First-principles data

Cu2SiS3 in Imm2 by r2SCAN+rVV10 -> total magnetization per formula unit 0.00 μ_B
AlCr₃C₂ MAX phase by DFT-PBEsol -> total magnetization per formula unit 1.23 μ_B
NiZnO₂ in Pmmm, orthorhombic by N12 -> total magnetization per formula unit 0.00 μ_B
chalcopyrite lithium indium diselenide by HSE06+D3 -> total magnetization per formula unit 0.00 μ_B
monoclinic aluminum niobate by r2SCAN+rVV10 -> total magnetization per formula unit 0.00 μ_B
CuNi₁₂Mn₃ in P4/mmm, tetragonal by DFT-r2SCAN -> total magnetization per formula unit 18.58 μ_B
WCrO₄ in C2/m, monoclinic by DFT-r2SCAN -> total magnetization per formula unit 0.00 μ_B
Sn₂AlCr₂ in Cmce, orthorhombic by DFT-PBE -> total magnetization per formula unit 0.01 μ_B
Fe₂CaSi₂ in Fmmm, orthorhombic by PBEsol+SOC (remark: another spin order may be lower) -> total magnetization per formula unit 2.80 μ_B
Al4GeO8 in C2/m by DFT-HSE06 -> total magnetization per formula unit 0.00 μ_B
AlAuSi₂ in Pm, monoclinic by DFT-r2SCAN -> total magnetization per formula unit 0.00 μ_B
NiRh2Cu6 in P-1 by DFT-r2SCAN -> total magnetization per formula unit 0.00 μ_B
Cu₄Te₃S in I-42m, tetragonal by r2SCAN+rVV10 -> total magnetization per formula unit 0.00 μ_B
RuK₂O₂F in P-3m1, trigonal by BEEF-vdW (remark: another spin order may be lower) -> total magnetization per formula unit 0.97 μ_B
GaIr₂OsMn₄ in P4/mmm, tetragonal by DFT-r2SCAN -> total magnetization per formula unit 0.00 μ_B
AlKSiO₄ in P31c, trigonal by DFT-r2SCAN -> total magnetization per formula unit 0.00 μ_B
InAlCo₁₂Fe₁₀ in C2/m, monoclinic by DFT-PBEsol (remark: another spin order may be lower) -> total magnetization per formula unit 46.38 μ_B
Pd2AlBi in P4/nmm by DFT-r2SCAN -> total magnetization per formula unit 0.00 μ_B
TaFeCaSrO₆ in F-43m, cubic by DFT (LDA) (remark: another spin order may be lower) -> total magnetization per formula unit 4.18 μ_B
VTaN₂ in P4/mmm, tetragonal by optB88-vdW (remark: another spin order may be lower) -> total magnetization per formula unit 1.08 μ_B
erbium arsenide (ErAs) in F-43m, cubic by DFT-PBE (remark: another spin order may be lower) -> total magnetization per formula unit 2.99 μ_B
Sn₂AsTe in P2/m, monoclinic by r2SCAN+rVV10 -> total magnetization per formula unit 0.00 μ_B
Ta₂Ni₄O₉ in P-3c1, trigonal by DFT-r2SCAN -> total magnetization per formula unit 0.00 μ_B
CdLiP in R-3m, rhombohedral by DFT-r2SCAN -> total magnetization per formula unit 0.00 μ_B